DFT results

[vdW-DF-cx] (11-20)-oriented Ir2 Ni1 Pd1 surface (space group No. 166), 4.0 Å thick film (remark: doubtful: it includes the strain energy of another functional's geometry): surface energy σ = 3.27 J/m2
[r²SCAN] (001)-oriented N2 Ti1 Zr1 surface (space group No. 123): surface energy σ = 1.56 J/m2
[MACE-MPA-0 (machine-learned potential)] (110)-oriented Ir2 Rh1 surface (space group No. 123), 7.6 Å thick film: surface energy σ = 2.70 J/m2
[r²SCAN] Pt4SeS3 (space group P-4m2), (114) surface: surface energy σ = 1.04 J/m2
[r²SCAN] Y3Au4Zn2 (space group Amm2), (111) surface: surface energy σ = 1.21 J/m2
[r²SCAN] Li4NbO4 (space group I4/m), (110) surface, ending in Li over O: surface energy σ = 1.40 J/m2
[r²SCAN] (112)-oriented Mo3 O12 Sr4 Ti1 surface (space group No. 123): surface energy σ = 1.56 J/m2
[GGA-PBEsol] (100)-oriented Al2 In3 Sb5 surface (space group No. 44), 4.5 Å thick film: surface energy σ = 0.44 J/m2